First-principles data

Compound; Symmetry; Functional; Remark; Result
intermetallic ScNi4Al8; I4/mmm; PBE; -; unit cell volume (Z = 2) 367.6 Å³
intermetallic RhAg2Cu2Al5; Cm; HSE06; -; "conventional cell volume 310.6 Å³; number of atoms in the cell 20"
intermetallic InAl2; P-3m1; MACE-MPA-0 (machine-learned potential); doubtful: it relaxed to a cell whose proportions differ from the given one's by over 8%; "unit cell volume 60.46 Å³; number of formula units Z 1"
Mg2GeZnS4; P4mm; PBE; -; "unit cell volume 145.4 Å³; number of atoms in the cell 8"
intermetallic LuZr3Al8; P3m1; HSE06; -; "unit cell volume 215.5 Å³; number of atoms in the cell 12"
sodium tin arsenide NaSn2As2; R-3m; LDA; -; "conventional cell volume (hexagonal axes) 369.8 Å³; number of atoms in the cell 15"
lutetium tantalum arsenide LuTaAs2; P63/mmc; PBEsol; -; "unit cell volume 154.7 Å³; number of formula units Z 2; volume per atom 19.34 Å³"
Zn2SO; Cm; MACE-MPA-0 (machine-learned potential); -; cell volume V (Z = 6) 379.1 Å³
plutonium osmium silicide PuOs2Si2; I4/mmm; HSE06; -; "unit cell volume 169.0 Å³; number of atoms in the cell 10; volume per atom 16.90 Å³"
niobium chromium manganese germanide Nb3CrMn2Ge3; Amm2; LDA; -; "unit cell volume 249.8 Å³; number of formula units Z 2"
barium copper hafnium sulfide BaCu2HfS4; I222; PET-OMAD-S (machine-learned potential); -; "unit cell volume 362.3 Å³; number of atoms in the cell 16; volume per atom 22.64 Å³"
lanthanum bismuth telluride LaBiTe2; P4/mmm; r²SCAN+rVV10; -; "conventional cell volume 138.0 Å³; number of formula units Z 1; volume per atom 34.50 Å³"
intermetallic ScCoBi; F-43m; r²SCAN; -; "unit-cell volume (Z = 4) 244.0 Å³; volume per atom 20.33 Å³"
V10RuPd4; P42/mnm; PBE; -; unit cell volume (30 atoms) 422.7 Å³
Zr2Si2TeSe; P4mm; PBEsol; -; volume of the conventional unit cell (6 atoms) 117.5 Å³
TlSe-type InGaTe2; -; PBEsol; -; "unit cell volume 451.0 Å³; number of formula units Z 4"
SrSb2Se4; Cmcm; r²SCAN+rVV10; -; "volume of the unit cell 778.4 Å³; number of atoms in the cell 28; volume per atom 27.80 Å³"
Cs4Pb9; P21/c; r²SCAN; -; unit-cell volume (Z = 4) 2464 Å³
Rb2I2Br3Cl; R3m; SG4; -; "cell volume (hexagonal axes) 884.9 Å³; number of formula units Z 3"
intermetallic HfFeOs2Al2; P-3m1; r²SCAN; -; "volume of the conventional unit cell (6 atoms) 87.36 Å³; volume per atom 14.56 Å³"
TlPbTe2Cl2; P4mm; r²SCAN+rVV10; -; unit cell volume (6 atoms) 178.8 Å³
Cs3Au3Bi2; R-3m; HSEsol; -; "unit cell volume (hexagonal axes) 886.8 Å³; number of atoms in the cell 24"
TbRu2CP; Cmcm; r²SCAN; -; volume of the conventional unit cell (Z = 4) 291.8 Å³
cadmium sulfide; P63/mmc; PET-OMat-S (machine-learned potential); -; "conventional cell volume (4 atoms) 84.74 Å³; volume per atom 21.18 Å³"
B2NSb; R3m; PBEsol; -; "volume of the unit cell (hexagonal axes) 284.4 Å³; number of atoms in the cell 24"
strontium tin iron oxide Sr2SnFeO6; Fm-3m; r²SCAN; doubtful; unit cell volume (Z = 4) 496.2 Å³
scandium indium gallium nitride ScIn2Ga2N5; R3m; HSE06; -; "unit cell volume (hexagonal axes) 408.1 Å³; number of formula units Z 3"
H2SeO4; P212121; r²SCAN+D3(BJ); -; "cell volume V (28 atoms) 303.1 Å³; volume per atom 10.83 Å³"
CaGaPO; P3m1; MACE-MPA-0 (machine-learned potential); -; "volume of the unit cell 70.20 Å³; number of formula units Z 1"
Ga4Al3InAs6Sb2; Cm; r²SCAN; -; "unit cell volume (32 atoms) 800.8 Å³; volume per atom 25.02 Å³"
Co2B; I4/mcm; LAK; -; volume of the unit cell (Z = 4) 108.1 Å³
zirconium titanium niobium nitride ZrTiNb2N4; Pmm2; MACE-MPA-0 (machine-learned potential); -; "conventional cell volume 86.74 Å³; number of formula units Z 1; volume per atom 10.84 Å³"